Computed values

Calculations on Cs2Cd3Te4 in Ibam (temperature: 300) with Boltzmann equation in the hybrid HSE06 yield a direction-averaged lattice thermal conductivity κ_lat at 300 K from the HSE06 phonon BTE of 0.34 W/m·K, a lattice thermal conductivity along the least conductive direction at 300 K (BTE, HSE06) of 0.23 W/m·K, a κph anisotropy ratio (max/min, 300 K, HSE06-BTE) of 1.77, a mean relative phonon linewidth at 300 K (BTE, HSE06) of 4.80 % and a κC/(κP + κC) at 300 K (phonon BTE, HSE06) of 27.52 %.